Simulation summary

Heusler ScPd2Sn was studied in r2SCAN, where its phonon entropy S_ph(50 K) equals 27.6 J/(mol K), its phonon entropy S_ph(100 K) equals 70.0 J/(mol K), its phonon entropy S_ph(200 K) equals 129.2 J/(mol K), its phonon entropy S_ph(298 K) equals 166.8 J/(mol K), its phonon entropy S_ph(600 K) equals 235.2 J/(mol K) and its phonon entropy S_ph(1000 K) equals 286.0 J/(mol K).
TiNbCu4Al2 (P4/mmm) (2 + 2 superlattice) was studied in PBEsol+DMFT, where its γ equals 18.056 mJ/(mol K²).
Ir3InB2 (Pmma, no. 51) was studied in r2SCAN, where its E_above_hull equals 57 meV/atom, its E_coh equals 6.25 eV atom⁻¹, its N(E_F) equals 0.29 per eV per atom, its γ_band equals 4.08 mJ/(mol K²), its crystallographic density D_x equals 15.43 g/cc and its formation energy E_f calculated with spin–orbit coupling (SOC) equals -0.200 eV atom⁻¹.
9R Cu was studied in PET-OMAD-S (machine-learned potential), where its 298.15 K entropy equals 31.90 J/(mol K). When Cu (Fm-3m) is measured, the standard entropy is 33.2 J/(mol K) (298 K).
Ta2IrS6 (C2/m, no. 12) was studied in r2SCAN+rVV10, where its E_above_hull equals 93 meV/atom, its E_coh equals 5.67 eV atom⁻¹, its N(E_F) equals 0.24 per eV per atom, its γ_band equals 5.13 mJ/(mol K²), its crystallographic density D_x equals 7.18 g/cc and its formation energy E_f calculated with spin–orbit coupling (SOC) equals -0.922 eV atom⁻¹.
Within r2SCAN, ordered Sc3AsTe0.5Se1.5 (C2/m, no. 12) is found to have an E_above_hull of 37 meV/atom, an E_coh of 4.99 eV atom⁻¹, a N(E_F) of 0.42 per eV per atom, a γ_band of 5.94 mJ/(mol K²), a crystallographic density D_x of 5.08 g/cc and a formation energy E_f calculated with spin–orbit coupling (SOC) of -1.678 eV atom⁻¹.
Within a learned potential, harmonic, at constant volume, without any electrons' part, on a structure that the potential relaxed and DFT didn't, BaTi2PdAs4 (P-1, no. 2) is found to have a constant-volume heat capacity C_V at 298 K (MLIP, harmonic approximation) of 188.8 J/(mol K).
La2Pd21Si6 (Fm-3m) was studied in r2SCAN, where its E_above_hull equals 0.0 meV/atom, its E_coh equals 4.94 eV atom⁻¹, its N(E_F) equals 0.46 per eV per atom, its γ_band equals 31.0 mJ/(mol K²) and its crystallographic density D_x equals 9.74 g/cc.
Within PBEsol+DMFT, Ba2RuZnO6 (Fm-3m, no. 225) (+2% uniaxial strain along [111]) (remark: not the ground state) is found to have a γ of 48.79 mJ/(mol K²).
Within r2SCAN, Ca2PN3 (Cmce, no. 64) is found to have a phonon entropy S_ph(50 K) of 3.0 J/(mol K), a phonon entropy S_ph(100 K) of 18.0 J/(mol K), a phonon entropy S_ph(200 K) of 59.4 J/(mol K), a phonon entropy S_ph(298 K) of 96.0 J/(mol K), a phonon entropy S_ph(600 K) of 180.0 J/(mol K) and a phonon entropy S_ph(1000 K) of 251.4 J/(mol K).
Within r2SCAN, Sc2Fe2Ga (Immm) is found to have an E_above_hull of 180 meV/atom, an E_coh of 4.24 eV atom⁻¹, a N(E_F) of 0.64 per eV per atom, a γ_band of 7.55 mJ/(mol K²) and a crystallographic density D_x of 5.39 g/cc.
CrRh3 (Pm-3m, no. 221) (-1% biaxial strain in the (001) plane) was studied in PBEsol+DMFT, where its γ equals 28.276 mJ/(mol K²).
L12 Pt3Ni (Pm-3m) (+2.25% shear strain between [110] and [001]) was studied in PBEsol+DMFT, where its γ equals 25.804 mJ/(mol K²).
Within r2SCAN, Fe3Ta2S8 (Pbam) is found to have an E_above_hull of 56 meV/atom, an E_coh of 4.92 eV atom⁻¹, a N(E_F) of 0.15 per eV per atom, a γ_band of 4.5 mJ/(mol K²), a crystallographic density D_x of 5.20 g/cc and a formation energy E_f calculated with spin–orbit coupling (SOC) of -0.798 eV atom⁻¹.
Ba2InGa4Sn3 (P-4m2, no. 115) was studied in r2SCAN, where its E_above_hull equals 31 meV/atom, its E_coh equals 3.20 eV atom⁻¹, its N(E_F) equals 0.28 per eV per atom, its γ_band equals 6.5 mJ/(mol K²), its crystallographic density D_x equals 6.27 g/cc and its formation energy E_f calculated with spin–orbit coupling (SOC) equals -0.444 eV atom⁻¹.
Within r2SCAN, La4ZrZn5 (P4/mmm, no. 123) is found to have an E_above_hull of 39 meV/atom, an E_coh of 3.17 eV atom⁻¹, a N(E_F) of 0.89 per eV per atom, a γ_band of 21.1 mJ/(mol K²) and a crystallographic density D_x of 6.58 g/cc.
Within PBEsol+DMFT, Ca3Ni2O6 (I4/mmm, no. 139) is found to have a γ of 66.81 mJ/(mol K²).
YRuIrSi2 (I-4m2, no. 119) was studied in PBEsol+DMFT, where its γ equals 3.810 mJ/(mol K²).
CrO2 (Pbcn, no. 60) was studied in r2SCAN+U, harmonic, at constant volume, where its harmonic isochoric heat capacity at 298 K from r2SCAN with a Hubbard U correction equals 53.7 J/(mol K).
Te2Se (R3m, no. 160) was studied in r2SCAN+rVV10, where its phonon entropy S_ph(50 K) equals 27.0 J/(mol K), its phonon entropy S_ph(100 K) equals 63.9 J/(mol K), its phonon entropy S_ph(200 K) equals 111.0 J/(mol K), its phonon entropy S_ph(298 K) equals 139.8 J/(mol K), its phonon entropy S_ph(600 K) equals 191.7 J/(mol K) and its phonon entropy S_ph(1000 K) equals 229.8 J/(mol K).
Y3Cu2 (P4/mbm, no. 127) was studied in r2SCAN, where its E_above_hull equals 43 meV/atom, its E_coh equals 4.18 eV atom⁻¹, its N(E_F) equals 0.96 per eV per atom, its γ_band equals 11.25 mJ/(mol K²) and its crystallographic density D_x equals 5.55 g/cc.
Within r2SCAN, MnAuSb2 (Pm) is found to have an E_above_hull of 117 meV/atom, an E_coh of 2.99 eV atom⁻¹, a N(E_F) of 0.43 per eV per atom, a γ_band of 4.04 mJ/(mol K²), a crystallographic density D_x of 9.36 g/cc and a formation energy E_f calculated with spin–orbit coupling (SOC) of -0.060 eV atom⁻¹.
YPdRuO5 (P2_1/c, no. 14) was studied in PET-OMat, harmonic, at constant volume, on a structure that the potential relaxed and DFT didn't, where its constant-volume heat capacity C_V at 298 K (MLIP, harmonic approximation) equals 160.0 J/(mol K).
YAlN2 (Pna2_1, no. 33) was studied in r2SCAN, harmonic, where its vibrational contribution to the entropy at 298 K using the r²SCAN functional equals 66.0 J/(mol K), its r2SCAN wavenumber of the highest optical mode at Γ excluding the non-analytical term equals 749 cm^-1, its largest imaginary phonon frequency (r2SCAN, given as negative, 0 if none) equals 0 cm^-1, its r2SCAN frequency of the lowest optical mode at Γ (negative values denote imaginary frequencies) equals 110 cm^-1, its r²SCAN mean phonon frequency equals 409 cm^-1 and its zero-point vibrational energy (ZPVE) from the r2SCAN meta-GGA equals 76.0 meV/atom.